crystal	space group	method	remark	total energy with respect to the Immm-ordered phase [meV/atom]
Ba3SrAu2O	P1	optB88-vdW	doubtful: it includes the strain energy of another functional's geometry	25.98